Computed values

According to PET-OMAD-S (machine-learned potential), monoclinic O$_{8}$Si$_{3}$Sn (C2/m) has a Voigt–Reuss–Hill shear modulus of 167.4 GPa, a polycrystalline Young's modulus (Hill) of 413.3 GPa, a Hill-averaged Poisson ratio of 0.235, a speed of sound (longitudinal, polycrystalline) of 9.650 km s⁻¹, an isotropic aggregate V$_{S}$ of 5.682 km s⁻¹ and a θ$_{D}$ from elastic constants of 906.9 K.

At the MACE-MPA-0 (machine-learned potential) level, orthorhombic BiMn$_{2}$Sb$_{3}$ (Fmm2) shows a Voigt–Reuss–Hill shear modulus of 22.71 GPa, a polycrystalline Young's modulus (Hill) of 58.85 GPa, a Hill-averaged Poisson ratio of 0.296, a speed of sound (longitudinal, polycrystalline) of 3.001 km s⁻¹, an isotropic aggregate V$_{S}$ of 1.616 km s⁻¹ and a θ$_{D}$ from elastic constants of 192.4 K.

At the PBEsol level, orthorhombic AlAsGa$_{3}$Sb$_{3}$ (Pmm2) shows a Voigt–Reuss–Hill shear modulus of 33.09 GPa, a polycrystalline Young's modulus (Hill) of 82.99 GPa, a Γ-point frequency of the computational cell's topmost phonon branch of 330.1 cm^-1, an excess enthalpy over a mechanical mixture of Pmm2 Ga$_{4}$AsSb$_{3}$ and Pmm2 Al$_{4}$AsSb$_{3}$ of -5.891 meV/atom, a Hill-averaged Poisson ratio of 0.254 and an estimated Vickers hardness (empirical correlation) of 4.996 GPa.

At the PET-MAD-S 1.6 (machine-learned potential) level, tetragonal BeCd$_{2}$Te$_{4}$Zn (I$\bar{4}$) shows a Voigt–Reuss–Hill shear modulus of 20.37 GPa, a polycrystalline Young's modulus (Hill) of 53.12 GPa, a C11 of 64.52 GPa, a C12 of 36.45 GPa, a C13 of 36.41 GPa and a C33 of 58.90 GPa.

At the AM05 level, tetragonal Cl$_{3}$CsLi$_{2}$ (P$\bar{4}$m2) shows a Voigt–Reuss–Hill shear modulus of 9.57 GPa, a polycrystalline Young's modulus (Hill) of 24.63 GPa, a C11 of 35.53 GPa, a C12 of 8.97 GPa and a C13 of 15.33 GPa.

At the MACE-MPA-0 (machine-learned potential) level, monoclinic Co$_{2}$ScTi$_{4}$Y (Pm) (1/1 SL) shows a Voigt–Reuss–Hill shear modulus of 29.49 GPa, a polycrystalline Young's modulus (Hill) of 79.04 GPa, a Γ-point frequency of the computational cell's topmost phonon branch of 248.7 cm^-1, a Hill-averaged Poisson ratio of 0.340, a speed of sound (longitudinal, polycrystalline) of 4.827 km s⁻¹ and an isotropic aggregate V$_{S}$ of 2.376 km s⁻¹.

According to MACE-MPA-0 (machine-learned potential), CsRbPb2Br6 (Pmn21) has a Voigt–Reuss–Hill shear modulus of 5.22 GPa, a polycrystalline Young's modulus (Hill) of 13.61 GPa, a Γ-point frequency of the computational cell's topmost phonon branch of 158.2 cm^-1, an excess enthalpy over a mechanical mixture of Pnma CsPbBr$_{3}$ and Pnma RbPbBr$_{3}$ of 0.608 meV/atom, a Hill-averaged Poisson ratio of 0.303 and a speed of sound (longitudinal, polycrystalline) of 1.992 km s⁻¹.

According to PET-MAD-S 1.6 (machine-learned potential), monoclinic HgSSe$_{2}$Zn$_{2}$ (Cm) has a Voigt–Reuss–Hill shear modulus of 24.36 GPa, a polycrystalline Young's modulus (Hill) of 64.29 GPa, a Hill-averaged Poisson ratio of 0.319, a speed of sound (longitudinal, polycrystalline) of 3.879 km s⁻¹, an isotropic aggregate V$_{S}$ of 1.998 km s⁻¹ and a θ$_{D}$ from elastic constants of 232.1 K.

At the PET-MAD-S 1.6+D3(BJ) (machine-learned potential) level, rhombohedral Al$_{4}$Ga$_{3}$N$_{7}$ (R3m) shows a Voigt–Reuss–Hill shear modulus of 123.1 GPa, a polycrystalline Young's modulus (Hill) of 305.7 GPa, a C11 of 399.4 GPa, a C12 of 113.5 GPa, a C13 of 77.23 GPa and a C33 of 438.3 GPa.

At the EAM (force field) level, tetragonal NiPt$_{7}$ (I4/mmm) (remark: not the ground state) shows a Voigt–Reuss–Hill shear modulus of 73.93 GPa, a polycrystalline Young's modulus (Hill) of 203.9 GPa, a Γ-point frequency of the computational cell's topmost phonon branch of 189.5 cm^-1, a Hill-averaged Poisson ratio of 0.379, a speed of sound (longitudinal, polycrystalline) of 4.313 km s⁻¹ and an isotropic aggregate V$_{S}$ of 1.902 km s⁻¹.

At the MACE-MPA-0 (machine-learned potential) level, orthorhombic AuPt$_{7}$Sn (Imm2) shows a Voigt–Reuss–Hill shear modulus of 37.98 GPa, a polycrystalline Young's modulus (Hill) of 107.3 GPa, a Hill-averaged Poisson ratio of 0.412, a speed of sound (longitudinal, polycrystalline) of 3.667 km s⁻¹, an isotropic aggregate V$_{S}$ of 1.415 km s⁻¹ and a θ$_{D}$ from elastic constants of 188.2 K.

According to PET-OMAD-S (machine-learned potential), orthorhombic Ga$_{2}$N$_{5}$ScY$_{2}$ (Imm2) has a Voigt–Reuss–Hill shear modulus of 37.63 GPa, a polycrystalline Young's modulus (Hill) of 103.5 GPa, a Hill-averaged Poisson ratio of 0.375, a speed of sound (longitudinal, polycrystalline) of 6.128 km s⁻¹, an isotropic aggregate V$_{S}$ of 2.743 km s⁻¹ and a θ$_{D}$ from elastic constants of 379.1 K.

According to AM05, monoclinic CsLiRbSb (P2$_{1}$/m) has a Voigt–Reuss–Hill shear modulus of 6.43 GPa, a polycrystalline Young's modulus (Hill) of 16.56 GPa, a Hill-averaged Poisson ratio of 0.288, a speed of sound (longitudinal, polycrystalline) of 2.484 km s⁻¹ and an isotropic aggregate V$_{S}$ of 1.355 km s⁻¹.

According to MACE-MPA-0 (machine-learned potential), triclinic AuCuIn$_{2}$Pd$_{6}$ (P$\bar{1}$) (2/2 SL) has a Voigt–Reuss–Hill shear modulus of 40.28 GPa, a polycrystalline Young's modulus (Hill) of 109.6 GPa, a Hill-averaged Poisson ratio of 0.361, a speed of sound (longitudinal, polycrystalline) of 4.008 km s⁻¹, an isotropic aggregate V$_{S}$ of 1.870 km s⁻¹ and a θ$_{D}$ from elastic constants of 247.4 K.

At the PET-OMat-S (machine-learned potential) level, In2AlNSb2 (P3m1) shows a Voigt–Reuss–Hill shear modulus of 14.60 GPa, a polycrystalline Young's modulus (Hill) of 39.66 GPa, a C11 of 60.21 GPa, a C12 of 38.45 GPa, a C13 of 32.37 GPa and a C33 of 98.41 GPa.

At the PBEsol level, trigonal GeInSbTe$_{3}$ (P3m1) shows a Voigt–Reuss–Hill shear modulus of 26.39 GPa, a polycrystalline Young's modulus (Hill) of 65.49 GPa, a C11 of 80.16 GPa, a C12 of 19.59 GPa, a C13 of 32.06 GPa and a C33 of 53.70 GPa.

At the SevenNet-0 (machine-learned potential) level, Na2HgBi (Cmcm) (remark: doubtful: it relaxed to a cell whose proportions differ from the given one's by over 8%) shows a Voigt–Reuss–Hill shear modulus of 5.93 GPa, a polycrystalline Young's modulus (Hill) of 15.85 GPa, a Hill-averaged Poisson ratio of 0.336, a speed of sound (longitudinal, polycrystalline) of 1.964 km s⁻¹, an isotropic aggregate V$_{S}$ of 0.975 km s⁻¹ and a θ$_{D}$ from elastic constants of 104.5 K.

At the MACE-MPA-0 (machine-learned potential) level, FeGa4Al (I4/mcm) shows a Voigt–Reuss–Hill shear modulus of 41.52 GPa, a polycrystalline Young's modulus (Hill) of 104.0 GPa, a C11 of 116.0 GPa, a C12 of 47.70 GPa, a C13 of 31.36 GPa and a C33 of 182.9 GPa.

According to SevenNet-0 (machine-learned potential), trigonal Al$_{2}$Cu$_{3}$NbNi$_{2}$ (P3m1) has a Voigt–Reuss–Hill shear modulus of 23.76 GPa, a polycrystalline Young's modulus (Hill) of 67.69 GPa, a C11 of 184.8 GPa, a C12 of 143.7 GPa, a C13 of 110.7 GPa and a C33 of 243.4 GPa.

According to SevenNet-l3i5 (machine-learned potential), Ni4BP (P4/mmm) has a Voigt–Reuss–Hill shear modulus of 61.07 GPa, a polycrystalline Young's modulus (Hill) of 165.6 GPa, a C11 of 275.9 GPa, a C12 of 159.9 GPa, a C13 of 140.5 GPa and a C33 of 285.9 GPa.

At the SevenNet-l3i5 (machine-learned potential) level, trigonal InPdSb (P3m1) (remark: doubtful: it relaxed to a cell whose proportions differ from the given one's by over 8%) shows a Voigt–Reuss–Hill shear modulus of 5.76 GPa, a polycrystalline Young's modulus (Hill) of 16.86 GPa, a C11 of 78.61 GPa, a C12 of 71.29 GPa, a C13 of 79.49 GPa and a C33 of 107.7 GPa.

Experimentally, MgF2 (P42/mnm) has a shear modulus of 53.9 GPa and a Young's modulus of 142 GPa (293 K). At the r²SCAN level, fluorite-type magnesium fluoride (Fm$\bar{3}$m) shows a Voigt–Reuss–Hill shear modulus of 42.39 GPa, a polycrystalline Young's modulus (Hill) of 114.1 GPa, a C11 of 310.0 GPa, a C12 of 29.99 GPa and a C44 of 13.28 GPa.

According to PBEsol, orthorhombic Hg$_{3}$Se$_{4}$Zn (Amm2) has a Voigt–Reuss–Hill shear modulus of 16.23 GPa, a polycrystalline Young's modulus (Hill) of 44.23 GPa, a Hill-averaged Poisson ratio of 0.363, a speed of sound (longitudinal, polycrystalline) of 3.171 km s⁻¹, an isotropic aggregate V$_{S}$ of 1.472 km s⁻¹ and a θ$_{D}$ from elastic constants of 164.1 K.

At the PET-MAD-S 1.6 (machine-learned potential) level, triclinic Au$_{2}$S$_{3}$SeSiSr (P1) shows a Voigt–Reuss–Hill shear modulus of 10.10 GPa, a polycrystalline Young's modulus (Hill) of 27.00 GPa, a Hill-averaged Poisson ratio of 0.337, a speed of sound (longitudinal, polycrystalline) of 2.666 km s⁻¹, an isotropic aggregate V$_{S}$ of 1.322 km s⁻¹ and a θ$_{D}$ from elastic constants of 151.9 K.

At the PET-MAD-S 1.6 (machine-learned potential) level, InGa2AlSb4 (R3m) shows a Voigt–Reuss–Hill shear modulus of 25.34 GPa, a polycrystalline Young's modulus (Hill) of 64.38 GPa, a C11 of 84.18 GPa, a C12 of 29.46 GPa, a C13 of 24.98 GPa and a C33 of 93.67 GPa.

According to PET-OMat-S (machine-learned potential), Ba2PN3 (Cmcm) has a Voigt–Reuss–Hill shear modulus of 40.29 GPa, a polycrystalline Young's modulus (Hill) of 103.8 GPa, a Hill-averaged Poisson ratio of 0.288, a speed of sound (longitudinal, polycrystalline) of 4.999 km s⁻¹, an isotropic aggregate V$_{S}$ of 2.726 km s⁻¹ and a θ$_{D}$ from elastic constants of 347.0 K.

According to PET-MAD-S 1.6 (machine-learned potential), cubic N$_{2}$TlV (Fd$\bar{3}$m) has a Voigt–Reuss–Hill shear modulus of 26.68 GPa, a polycrystalline Young's modulus (Hill) of 74.07 GPa, a C11 of 130.6 GPa, a C12 of 100.5 GPa, a C44 of 39.06 GPa and a Hill-averaged Poisson ratio of 0.388.

According to PBEsol, triclinic Ga$_{2}$MgS$_{3}$Te (P1) has a Voigt–Reuss–Hill shear modulus of 19.25 GPa, a polycrystalline Young's modulus (Hill) of 49.39 GPa, a Γ-point frequency of the computational cell's topmost phonon branch of 348.9 cm^-1, a Hill-averaged Poisson ratio of 0.283, a speed of sound (longitudinal, polycrystalline) of 4.092 km s⁻¹ and an isotropic aggregate V$_{S}$ of 2.251 km s⁻¹.

At the r²SCAN level, monoclinic Ca$_{2}$O$_{5}$W (C2) shows a Voigt–Reuss–Hill shear modulus of 29.73 GPa, a polycrystalline Young's modulus (Hill) of 80.04 GPa, a Hill-averaged Poisson ratio of 0.346, a speed of sound (longitudinal, polycrystalline) of 5.174 km s⁻¹, an isotropic aggregate V$_{S}$ of 2.512 km s⁻¹ and a θ$_{D}$ from elastic constants of 339.6 K.

At the MACE-MPA-0 (machine-learned potential) level, monoclinic Co$_{4}$PdPt (Cm) shows a Voigt–Reuss–Hill shear modulus of 91.52 GPa, a polycrystalline Young's modulus (Hill) of 237.8 GPa, a Hill-averaged Poisson ratio of 0.299, a speed of sound (longitudinal, polycrystalline) of 5.234 km s⁻¹, an isotropic aggregate V$_{S}$ of 2.802 km s⁻¹ and a θ$_{D}$ from elastic constants of 398.8 K.

At the PET-MAD-S 1.6 (machine-learned potential) level, Ta2GaC (R3m) shows a Voigt–Reuss–Hill shear modulus of 98.57 GPa, a polycrystalline Young's modulus (Hill) of 247.9 GPa, a C11 of 280.7 GPa, a C12 of 99.17 GPa, a C13 of 117.9 GPa and a C33 of 306.8 GPa.

At the MACE-MPA-0 (machine-learned potential) level, rhombohedral GeSi$_{5}$Sn$_{4}$ (R3m) shows a Voigt–Reuss–Hill shear modulus of 23.64 GPa, a polycrystalline Young's modulus (Hill) of 63.39 GPa, a C11 of 98.67 GPa, a C12 of 50.49 GPa, a C13 of 45.59 GPa and a C33 of 116.5 GPa.